Computed values

Task: estimate the DFT-HSE06 result for orthorhombic VCu2KO4 [Pmn2_1, orthorhombic].
Answer: cell volume V 294.2 Å³, number of formula units Z 2 and volume per atom 18.39 Å³

Task: estimate the BEEF-vdW result for trigonal ThMgI6 [P-31m, trigonal].
Answer: unit-cell volume 390.4 Å³, number of atoms in the cell 8 and volume per atom 48.80 Å³

Task: estimate the vdW-DF-C09 result for orthorhombic Cd5Mg3Y2 [Amm2, orthorhombic].
Answer: conventional cell volume 473.4 Å³ and number of formula units Z 2

Q: What does DFT (LDA) give for orthorhombic CdHg4Se2Te3 [Imm2, orthorhombic]?
A: The cell volume V is 628.5 Å³, the number of formula units Z is 2 and the volume per atom is 31.43 Å³.

Task: estimate the DFT-r2SCAN result for SrMg2Pt [Cmcm].
Answer: volume of the conventional unit cell (16 atoms) 397.8 Å³

Q: What does DFT-r2SCAN give for monoclinic YRb2CsF6 [C2/m, monoclinic]?
A: The volume of the unit cell is 448.2 Å³, the number of formula units Z is 2 and the volume per atom is 22.41 Å³.

Task: estimate the DFT-r2SCAN result for hexagonal RuCsO3 [P6_3/mmc, hexagonal].
Answer: unit cell volume (10 atoms) 186.9 Å³ and volume per atom 18.69 Å³

Task: estimate the DFT-PBEsol result for tetragonal ZnPd2Ni4Nb [P-4m2, tetragonal].
Answer: cell volume (Z = 1) 99.92 Å³

Task: estimate the DFT-r2SCAN result for orthorhombic Cu3TiSi3 [Cmcm, orthorhombic].
Answer: unit-cell volume (28 atoms) 356.4 Å³ and volume per atom 12.73 Å³

Task: estimate the rigid-ion Morse (force field) result for tetragonal ordered Sr0.5Ca0.5Zr0.5Ti0.5O3 [I-4, tetragonal].
Answer: cell volume V (20 atoms) 253.3 Å³ and volume per atom 12.67 Å³

Q: What does r2SCAN+U give for orthorhombic Mg17La2O20 [Cmcm, orthorhombic]?
A: The cell volume V (Z = 4) is 1650 Å³.

Task: estimate the DFT-r2SCAN result for InGaAl6As8 [Imm2].
Answer: volume of the conventional unit cell 752.3 Å³ and number of atoms in the cell 32

Task: estimate the DFT-r2SCAN result for cubic PdSe2.
Answer: cell volume V (12 atoms) 242.7 Å³

Task: estimate the DFT-PBEsol result for monoclinic SnSr3Li4SiN6 [Cm, monoclinic].
Answer: volume of the conventional unit cell (Z = 2) 395.6 Å³

Task: estimate the MACE-MPA-0 (machine-learned potential) result for monoclinic Al2GaBP4 [Cm, monoclinic].
Answer: cell volume V 584.2 Å³ and number of formula units Z 4

Task: estimate the DFT-r2SCAN result for hexagonal In4LaSr [P-6m2, hexagonal].
Answer: cell volume V (Z = 1) 179.5 Å³

Q: What does DFT-PBE give for Hf2Ir2SnTe [I-42d]?
A: The unit cell volume is 512.9 Å³ and the number of formula units Z is 4.

Task: estimate the optB88-vdW result for full-Heusler VRu2Si.
Answer: unit cell volume 209.4 Å³ and number of atoms in the cell 16

Task: estimate the OFR2 result for tetragonal AlGa2PSb2 [I-4m2, tetragonal].
Answer: unit cell volume (12 atoms) 248.9 Å³

Q: What does r2SCAN+rVV10 give for monoclinic InCsSBr2 [P2_1/c, monoclinic]?
A: The cell volume V (Z = 4) is 721.4 Å³.

Q: What does SCAN+rVV10 give for rhombohedral AuCs4RbP2 [R-3m, rhombohedral]?
A: The volume of the conventional unit cell (hexagonal axes, Z = 3) is 874.9 Å³.

Task: estimate the DFT-r2SCAN result for RbGeSbO5 [Pna21].
Answer: volume of the unit cell 977.3 Å³ and number of atoms in the cell 64

Q: What does DFT-PBE give for orthorhombic Al12FeMn [Amm2, orthorhombic]?
A: The volume of the conventional unit cell (28 atoms) is 425.6 Å³ and the volume per atom is 15.20 Å³.

Q: What does DFT-PBEsol give for ZrPd2In [Fm-3m]?
A: The unit cell volume is 278.8 Å³ and the number of atoms in the cell is 16.

Q: What does r2SCAN+D3(BJ) give for tetragonal HgI [I4/mmm, tetragonal]?
A: The volume of the unit cell is 287.1 Å³, the number of atoms in the cell is 8 and the volume per atom is 35.89 Å³.

Task: estimate the DFT (LDA) result for zircon-type ScAsO4.
Answer: cell volume V 269.1 Å³ and number of atoms in the cell 24

Task: estimate the MS2 result for L21 AlPd2Sc.
Answer: volume of the conventional unit cell 254.4 Å³ and number of formula units Z 4

Task: estimate the r2SCAN+rVV10 result for trigonal Mn4Ca2As3P [P-3m1, trigonal].
Answer: unit-cell volume 415.0 Å³, number of formula units Z 2 and volume per atom 20.75 Å³

Task: estimate the WC result for trigonal BiSrSbO6 [P312, trigonal].
Answer: unit cell volume (Z = 1) 140.1 Å³

Q: What does DFT-PBEsol give for GaAl [Pm]?
A: The volume of the unit cell is 133.9 Å³ and the number of formula units Z is 4.

Q: What does DFT (LDA) give for monoclinic Al2Ag4Y3 [C2/m, monoclinic]?
A: The unit cell volume is 365.6 Å³, the number of formula units Z is 2 and the volume per atom is 20.31 Å³.

Task: estimate the DFT-r2SCAN result for Rb2MgSnO4 [I-4].
Answer: volume of the unit cell 290.7 Å³ and number of atoms in the cell 16